DFT results

rutile MnF2 [P42/mnm]
functional: r²SCAN+rVV10
remark: the highest of several in any direction; with HSE06's ε∞
LO(Γ) frequency: 516 cm^-1